Calculated properties

formula  symmetry  functional  result
orthorhombic Pb4SSe3  Cmmm  PET-OMAD-S (machine-learned potential)  cell volume (16 atoms) 444.1 Å³
hexagonal BaPbP  P-6m2  DFT (PBEsol)  conventional cell volume 93.73 Å³; number of atoms in the cell 3